Calculated properties

[MS2] Bi6TeO12 (R-3, #148): electron effective mass = 0.91 electron masses
[r²SCAN+rVV10] CsTmZnS3 (Cmcm, #63): electron effective mass = 0.60 electron masses
[r²SCAN+rVV10] C19H14O4 (P-1): electron effective mass = 15.00 electron masses
[DFT (r2SCAN)] PbY2O5 (Pbam, #55): electron effective mass = 0.34 electron masses
[DFT (r2SCAN)] AgCuP2O6 (C2/c, #15): electron effective mass = 0.64 electron masses
[r²SCAN+rVV10] C4H6CuN8 (P21/c, #14): electron effective mass = 22.00 electron masses
[DFT (r2SCAN)] CsCuSnF6 (P312): electron effective mass = 0.71 electron masses
[DFT (r2SCAN)] SrCO3 (C2/m): electron effective mass = 0.73 electron masses
[r²SCAN+U+rVV10] Cd3MnCl8 (R-3m, #166): electron effective mass = 0.41 electron masses
[DFT (r2SCAN)] Mg2SbAs3 (Cmc21, #36), at a pressure of 1.5 GPa: electron effective mass = 0.37 electron masses
[DFT (r2SCAN)] Li2CePrO2Te2 (P4mm): electron effective mass = 9.90 electron masses
[r²SCAN+rVV10] RbHgTlTe (F-43m, #216): electron effective mass = 0.45 electron masses
[DFT (r2SCAN)] cesium pentaborate (Pnma, #62): electron effective mass = 0.56 electron masses
[r²SCAN+U] YMnFeO5 (Pbam, #55): electron effective mass = 2.40 electron masses
[DFT-PBEsol] CuAgNb2O6 (P21, #4) (remark: doubtful): electron effective mass = 0.86 electron masses
[r²SCAN+U] YMn2PaO8 (C2, #5): electron effective mass = 1.70 electron masses
[DFT-PBEsol] Mg4BeSe2Te3 (Imm2, #44): electron effective mass = 0.20 electron masses
[DFT (r2SCAN)] BiCu3S3 (P212121, #19): electron effective mass = 0.80 electron masses
[r²SCAN+rVV10] C8H9ClN4O (P-1, #2): electron effective mass = 2.60 electron masses
[DFT-PBEsol] RuPS (P21/c, #14): electron effective mass = 1.27 electron masses
[DFT (r2SCAN)] SnPbTi2O6 (P4mm, #99): electron effective mass = 1.10 electron masses
[SCAN] C4H12Cl2PtS2 (P21/c, #14), at a pressure of 1 GPa: electron effective mass = 1.36 electron masses
[r²SCAN+rVV10] La3TiSe6 (Cmc21, #36): electron effective mass = 3.70 electron masses
[r²SCAN+rVV10] cristobalite-like GeSe2 (I-42d): electron effective mass = 0.65 electron masses
[r²SCAN+rVV10] orthorhombic copper germanate (Pmma, #51): electron effective mass = 3.70 electron masses
[optB88-vdW] Ca2SnPb3Te6 (C2, #5) (remark: doubtful): electron effective mass = 0.16 electron masses
[r²SCAN+U] KZrVF7 (Pnna): electron effective mass = 16.00 electron masses
[r²SCAN+U] Cs2NaMo3F12 (R-3m, #166): electron effective mass = 1.10 electron masses
[rev-vdW-DF2] Hg4Se3S (Pm, #6): electron effective mass = 0.29 electron masses
[DFT (LDA)] K4ThS4 (C2/m, #12): electron effective mass = 0.53 electron masses
[DFT-PBEsol] Na2Mg2SbAs (P4mm, #99), (1+1) SL: electron effective mass = 0.14 electron masses
[DFT (r2SCAN)] Ba3W2O9 (R-3m, #166): electron effective mass = 1.20 electron masses